Simulation summary

Formula	Symmetry	Method	Result
hafnium zirconium niobium telluride HfZr2NbTe8	P2/m	r²SCAN+D3(BJ)	conventional cell volume (Z = 1) 355.1 Å³; volume per atom 29.59 Å³
Ta2NiIr	I4/mmm	DFT-r2SCAN	conventional cell volume (Z = 2) 119.8 Å³